First-principles data

## SrO2 (Cmmm)
r²SCAN results
density: 4.37 g/cm³
signed distance to the hull of all other phases (positive above): 130 meV atom⁻¹
crystal binding energy relative to isolated atoms: 4.46 eV atom⁻¹
experiment: SrO2 (tetragonal, I4/mmm): density = 4.78 g/cm³ (298 K)

## a-HfO2–SiO2–BaO (65 mol% HfO2, 19 mol% SiO2, 16 mol% BaO)
r2SCAN+rVV10 results
remark: a learned potential made the glass
density: 7.217 g/cm³
elastic modulus (E): 95.416 GPa
average cation coordination number: 5.943
average bond distance: 2.182 Å
energy of formation from the elements: -3.528 eV atom⁻¹